{"compound": "Ba2GeO4", "space_group": "I4/mmm, tetragonal", "method": "rigid-ion Morse (force field)", "unit-cell volume [Å³]": 204.9, "number of atoms in the cell": 14, "volume per atom [Å³]": 14.63}
{"compound": "Ca3Fe2Zr2SiO12", "space_group": "I41/acd", "method": "r2SCAN+U", "unit-cell volume (Z = 8) [Å³]": 2013, "volume per atom [Å³]": 12.58}
{"compound": "Ag2PS3", "space_group": "Imm2, orthorhombic", "method": "HSEsol", "unit-cell volume (12 atoms) [Å³]": 249.0}
{"compound": "Na3Np4O12", "space_group": "C2/c", "method": "r2SCAN", "unit-cell volume [Å³]": 1129, "number of atoms in the cell": 76}
{"compound": "HfTi3Pd2", "space_group": "P4mm, tetragonal", "method": "r2SCAN", "unit-cell volume [Å³]": 100.6, "number of formula units Z": 1, "volume per atom [Å³]": 16.77}
{"compound": "MnRh4Au", "space_group": "P-1, triclinic", "method": "PBEsol", "unit-cell volume (Z = 1) [Å³]": 83.32, "volume per atom [Å³]": 13.89}
{"compound": "Y2In9Sn", "space_group": "P4/mmm, tetragonal", "method": "r2SCAN", "unit-cell volume [Å³]": 303.4, "number of atoms in the cell": 12, "volume per atom [Å³]": 25.28}
{"compound": "ilmenite-type CdSnO3", "method": "PET-OMAD-S+D3(BJ) (machine-learned potential)", "unit-cell volume (hexagonal axes) [Å³]": 382.9, "number of atoms in the cell": 30}
{"compound": "delafossite PdCoO2", "space_group": "R-3m", "method": "PBEsol", "unit-cell volume (hexagonal axes, 12 atoms) [Å³]": 121.0}
{"compound": "TaSe4", "space_group": "P4/mcc, tetragonal", "method": "PBEsol", "unit-cell volume [Å³]": 220.8, "number of atoms in the cell": 10}
{"compound": "ScPt", "space_group": "R-3m, rhombohedral", "method": "AM05", "unit-cell volume (hexagonal axes, Z = 3) [Å³]": 103.8}
{"compound": "RhPt3", "space_group": "R-3m", "method": "PBEsol", "unit-cell volume (hexagonal axes, 12 atoms) [Å³]": 176.0}
{"compound": "ordered Pb3Ge2Se2Te0.5S2.5", "space_group": "Pm, monoclinic", "method": "PBEsol", "unit-cell volume (20 atoms) [Å³]": 500.4}
{"compound": "Cu2Ni3Sn2", "space_group": "R-3m, rhombohedral", "method": "HISS+SOC", "unit-cell volume (hexagonal axes, Z = 3) [Å³]": 288.0}
{"compound": "SnSSe", "space_group": "P1, triclinic", "method": "MACE-MPA-0 (machine-learned potential)", "unit-cell volume [Å³]": 373.6, "number of atoms in the cell": 12}
{"compound": "C6H4BCl3N2Se", "space_group": "C2/m, monoclinic", "method": "PET-OMAD-S+D3(BJ) (machine-learned potential)", "unit-cell volume (68 atoms) [Å³]": 906.2}
{"compound": "CaPbTeO6", "space_group": "P312", "method": "r2SCAN", "unit-cell volume (9 atoms) [Å³]": 126.4}
{"compound": "VBr4", "space_group": "P-43m, cubic", "method": "r2SCAN+U+rVV10", "unit-cell volume (5 atoms) [Å³]": 167.5, "volume per atom [Å³]": 33.49}
{"compound": "KCu2TiCl8", "space_group": "P-1, triclinic", "method": "r2SCAN+U+rVV10", "unit-cell volume [Å³]": 294.2, "number of atoms in the cell": 12}
{"compound": "Sr3Pd3In8", "space_group": "C2/m, monoclinic", "method": "r2SCAN", "unit-cell volume [Å³]": 685.4, "number of atoms in the cell": 28}
{"compound": "GeSeS", "space_group": "P4_2/nmc, tetragonal", "method": "r2SCAN+D4", "unit-cell volume [Å³]": 601.0, "number of atoms in the cell": 24}
{"compound": "CoNiB2", "space_group": "Pmn2_1, orthorhombic", "method": "vdW-DF3-opt1", "unit-cell volume (Z = 2) [Å³]": 61.96, "volume per atom [Å³]": 7.745}
{"compound": "FeNbO2F4", "space_group": "Cmmm, orthorhombic", "method": "r2SCAN+U+rVV10", "unit-cell volume [Å³]": 244.2, "number of atoms in the cell": 16}
{"compound": "Pb2CaNP", "space_group": "P4/mmm, tetragonal", "method": "PBEsol", "unit-cell volume [Å³]": 110.9, "number of formula units Z": 1}